DFT results

Eu2VO4(CO3) [P-1, No. 2]
functional: r2SCAN
ħω_p: 0.20 eV
square root of the mean-square Fermi velocity: 0.12 ×10⁵ m/s
λ × ρ0: 163 ×10⁻¹⁶ Ω m²
smallest intraband plasma frequency: 0.18 eV
largest principal value of ωp: 0.22 eV
product of bulk resistivity and mean free path (ρ0λ) along the optimal axis: 140 ×10⁻¹⁶ Ω m²

Ta4N5 [I4/m, No. 87]
functional: r2SCAN
ħω_p: 5.35 eV
square root of the mean-square Fermi velocity: 8.68 ×10⁵ m/s
λ × ρ0: 15.6 ×10⁻¹⁶ Ω m²
smallest intraband plasma frequency: 2.97 eV
largest principal value of ωp: 8.26 eV
product of bulk resistivity and mean free path (ρ0λ) along the optimal axis: 7.16 ×10⁻¹⁶ Ω m²

CsK2VBr8 [P2/m, No. 10]
functional: r2SCAN+rVV10
ħω_p: 2.20 eV
square root of the mean-square Fermi velocity: 5.53 ×10⁵ m/s
λ × ρ0: 90.8 ×10⁻¹⁶ Ω m²
smallest intraband plasma frequency: 0.03 eV
largest principal value of ωp: 3.74 eV
product of bulk resistivity and mean free path (ρ0λ) along the optimal axis: 38.6 ×10⁻¹⁶ Ω m²

LaPdGa2 [R-3m]
functional: r2SCAN
ħω_p: 4.33 eV
square root of the mean-square Fermi velocity: 5.96 ×10⁵ m/s
λ × ρ0: 16.6 ×10⁻¹⁶ Ω m²
smallest intraband plasma frequency: 2.59 eV
largest principal value of ωp: 4.98 eV
product of bulk resistivity and mean free path (ρ0λ) along the optimal axis: 13.0 ×10⁻¹⁶ Ω m²

Nb3MoMn8 [P1, No. 1]
functional: r2SCAN
ħω_p: 1.11 eV
square root of the mean-square Fermi velocity: 0.96 ×10⁵ m/s
λ × ρ0: 41.1 ×10⁻¹⁶ Ω m²
smallest intraband plasma frequency: 1.00 eV
largest principal value of ωp: 1.28 eV
product of bulk resistivity and mean free path (ρ0λ) along the optimal axis: 32.7 ×10⁻¹⁶ Ω m²